Mg₃Zn₂Se₅ (I4̄m2, tetragonal)
functional: r²SCAN
static relative permittivity: 7.8